crystal  symmetry  functional  remark  result
ZrHfCAs  #156  DFT (PBE)  -  conventional cell volume (4 atoms) 65.30 Å³
h-yttrium manganite  #185  DFT (r2SCAN)  -  cell volume V (Z = 6) 370.5 Å³
Sn$_2$SeS$_3$  #1  PET-MAD-S 1.6 (machine-learned potential)  -  conventional cell volume (6 atoms) 174.3 Å³; volume per atom 29.05 Å³
Ga3AlB2N6  Cm  PET-OMAD-S (machine-learned potential)  -  volume of the unit cell 223.7 Å³; number of formula units Z 2; volume per atom 9.319 Å³
Hf$_2$Fe$_3$Co intermetallic  #194  DFT (r2SCAN)  -  unit cell volume 172.7 Å³; number of atoms in the cell 12
Ti2Ni3Si4  P-3m1  OFR2  -  unit cell volume 125.6 Å³; number of atoms in the cell 9
K2Ag2SeTe  P-6m2  DFT (PBEsol)  -  unit cell volume 173.1 Å³; number of formula units Z 1
Sc4BiTeSeS  P2/m  DFT (PBEsol)  -  unit cell volume (Z = 1) 172.6 Å³
ScMnSn intermetallic  #62  DFT (PBEsol)  -  cell volume V 230.7 Å³; number of formula units Z 4; volume per atom 19.23 Å³
K2CrCl4F2  C2/m  r2SCAN+U  -  volume of the conventional unit cell 415.6 Å³; number of formula units Z 2; volume per atom 23.09 Å³
lithium gadolinium molybdate (LiGdMo$_2$O$_8$)  #13  r2SCAN+U  -  unit-cell volume 294.7 Å³; number of atoms in the cell 24
Zr6RuPbSe  P-6  DFT (PBEsol)  -  volume of the unit cell (Z = 1) 184.1 Å³; volume per atom 20.46 Å³
TiCrSiN  #160  MACE-MPA-0 (machine-learned potential)  -  volume of the unit cell (hexagonal axes) 136.9 Å³; number of formula units Z 3
zabuyelite (lithium carbonate)  -  DFT (PBE)  -  unit cell volume (Z = 4) 243.1 Å³
tantalum tungsten sulfide (TaW$_3$S$_8$)  #187  GFN1-xTB (tight binding)  -  cell volume 203.9 Å³; number of formula units Z 1
La$_2$MnIr$_2$ intermetallic  #71  DFT (r2SCAN)  -  unit-cell volume (Z = 2) 222.5 Å³
Ta2O5  Cmmm  SevenNet-0 (machine-learned potential)  -  unit cell volume (14 atoms) 198.0 Å³
thallium barium chromium fluoride (TlBa$_2$Cr$_2$F$_{11}$)  #139  r2SCAN+U  -  volume of the conventional unit cell 534.4 Å³; number of atoms in the cell 32
magnesium zinc selenide (Mg$_3$ZnSe$_4$)  #65  DFT (PBE)  -  conventional cell volume 335.9 Å³; number of formula units Z 2
SnSiO4  I41md  DFT (PBEsol)  -  cell volume V 240.9 Å³; number of atoms in the cell 24
francium iron molybdenum oxide (FrFeMo$_2$O$_8$)  #147  r2SCAN+U  -  unit cell volume (Z = 1) 228.0 Å³; volume per atom 19.00 Å³
lead mercury sulfide (Pb$_2$HgS$_3$)  #71  DFT (r2SCAN)  -  volume of the conventional unit cell (12 atoms) 298.0 Å³
Co$_3$Sn$_2$Pd$_2$Ni intermetallic  #115  MACE-MPA-0 (machine-learned potential)  doubtful: it relaxed to a cell whose proportions differ from the given one's by over 8%  unit cell volume (Z = 1) 115.1 Å³
Lu2PtCoC2  Pmmm  MACE-MPA-0 (machine-learned potential)  -  volume of the unit cell 91.38 Å³; number of atoms in the cell 6
zinc vanadium oxide (Zn$_3$VO$_5$)  #2  r2SCAN+U+rVV10  -  unit cell volume 211.0 Å³; number of atoms in the cell 18; volume per atom 11.72 Å³
KGeF3  P21/m  SevenNet-l3i5+D3(BJ) (machine-learned potential)  -  unit cell volume 182.2 Å³; number of atoms in the cell 10
GaAgSe$_2$O$_8$  #12  DFT (r2SCAN)  -  unit-cell volume 319.3 Å³; number of atoms in the cell 24
Sc$_4$CoCu$_2$Ga intermetallic  #166  hybrid DFT (HSE06)  -  conventional cell volume (hexagonal axes, Z = 3) 409.9 Å³
Cu$_3$Ga$_4$ intermetallic  #12  DFT (r2SCAN)  -  volume of the conventional unit cell 209.7 Å³; number of formula units Z 2
CsRbF4  Cmmm  DFT (r2SCAN)  -  unit cell volume 239.7 Å³; number of atoms in the cell 12
Ga$_7$CCl$_{12}$  #148  DFT (PBE)  -  volume of the conventional unit cell (hexagonal axes) 1353 Å³; number of atoms in the cell 60
Ge$_2$Si$_7$C  #44  PET-OMat-S (machine-learned potential)  -  cell volume (20 atoms) 375.8 Å³